[PBEsol] Rb2NaTa3O9 in P-3m1, #164: mean electron effective mass = 0.39 electron masses
[r²SCAN+rVV10] K3PoF in Pm-3m, #221: mean electron effective mass = 0.25 electron masses
[r²SCAN+rVV10] PdS6I2 in P-1, #2: mean electron effective mass = 1.00 electron masses
[r²SCAN+rVV10] C12H24Si3 in Fdd2, #43: mean electron effective mass = 4.00 electron masses